r2SCAN meta-GGA gives La3CuO6 (Cmc21) an electron effective mass of 11.00 m_e. r2SCAN meta-GGA gives Ba₄Hf₃TiO₁₂ (barium hafnium titanium oxide) (Amm2) an electron effective mass of 2.30 m_e. DFT (PBEsol) gives a free-standing 2D crystal of GeBiSbS₄ an electron effective mass of 0.15 m_e. MGGAC gives InAl5P6 (P3m1) an electron effective mass of 0.37 m_e. DFT (PBEsol) predicts that K₂H₄CoS₂O₁₀ (P1̄) (remark: doubtful) has an electron effective mass of 6.35 m_e. r2SCAN meta-GGA predicts that Ta₄Co₅As₅ (tantalum cobalt arsenide) (I4̄) has an electron effective mass of 1.70 m_e. r2SCAN+rVV10 gives C₁₂H₂₄CaCl₂N₆O₇ (C2) an electron effective mass of 5.00 m_e. r2SCAN meta-GGA gives La₂Ta₂O₇F₂ (C2/m) an electron effective mass of 2.90 m_e. DFT (PBEsol) predicts that CuAgSbO₃ (Pc) (2.5 GPa) has an electron effective mass of 1.97 m_e. DFT (PBEsol) gives CsTl₂H₃F₆ (C2/m) an electron effective mass of 0.98 m_e. r2SCAN+rVV10 gives KAgGeCl6 (F-43m) an electron effective mass of 0.50 m_e. r2SCAN+rVV10 gives Cs₃Rb₃CdBr₈ (cesium rubidium cadmium bromide) (R3̄m) an electron effective mass of 0.53 m_e. rVV10 predicts that C₃H₃N₇S₃ (P1̄) (4.5 GPa) (remark: doubtful: the gap is so narrow that the bands may be inverted) has an electron effective mass of 0.79 m_e. r2SCAN+U gives CaMg14FeO16 (Pmmm) an electron effective mass of 0.37 m_e. r2SCAN+rVV10 gives Al(NO₃)₃·6H₂O (C2/c) an electron effective mass of 11.00 m_e. r2SCAN+U predicts that Na₂LiMoCl₆ (sodium lithium molybdenum chloride) (R3) has an electron effective mass of 4.30 m_e.